Calculated properties

| Crystal | Space group | Method | ρ_calc [g cm⁻³] | E_hull (compound itself excluded from the hull) [meV atom⁻¹] | Cohesive energy per atom [eV/atom] | DOS at E_F [per eV per atom] |
|---|---|---|---|---|---|---|
| LaCd2 | Imma | r2SCAN | 7.34 | -38 | 2.44 | 0.94 |